Computed values

formula & symmetry & functional & result \\
\hline
Al5NP4 & Imm2, #44 & r2SCAN meta-GGA & unit cell volume (20 atoms) 360.3 Å³ \\
Pd7VGe2 & I4/mmm, #139 & r2SCAN meta-GGA & unit cell volume (20 atoms) 314.3 Å³; volume per atom 15.72 Å³ \\
calcium disulphide (CaS2) & I4/mcm, #140 & r2SCAN meta-GGA & unit cell volume 252.1 Å³; number of atoms in the cell 12 \\
1T-titanium(II) chloride & - & r2SCAN+rVV10 & unit cell volume 65.07 Å³; number of atoms in the cell 3; volume per atom 21.69 Å³ \\